Computed values

crystal & space group & case & theory & result \\
\hline
orthorhombic CuCrZrSe$_4$ & Imma, no. 74 & - & r²SCAN & Se 4p-band center vs. VBM (occupied states) -3.37 eV \\
monoclinic C$_6$F$_4$I$_2$ & P2$_1$/c, no. 14 & (001) in-plane biaxial strain of -1% & vdW-DF3-opt2 & calculated VBM–CBM gap 2.8 eV \\
tetragonal Cd$_4$SeS$_3$ & I-42m, no. 121 & - & r²SCAN & compression modulus 58 GPa \\
Ca2W3O8 & Cm & - & r2SCAN+U + SOC & 900 K thermoelectric power (TEP) without doping 140 μV/K \\